Calculated properties

Ga₂TaTi₃N₂ in P3m1, trigonal | MACE-MPA-0 (machine-learned potential) | unit cell volume (Z = 1) 106.5 Å³
Bi₂O₃ in P2₁/m, monoclinic | DFT-r2SCAN | unit cell volume (20 atoms) 331.8 Å³
V₃CoO₉ in C2/c, monoclinic | r2SCAN+U | unit cell volume (Z = 4) 780.0 Å³
wurtzite BAs | GFN1-xTB (tight binding) | volume of the unit cell 52.26 Å³ | number of formula units Z 2